rhombohedral Ga5PAsSb3 (space group R3m) (+1.5% strain applied along the [11-20] axis) was studied in r²SCAN, where its minimum optical phonon frequency ω_min at the Γ point (imaginary modes negative) equals 37.24 cm-1.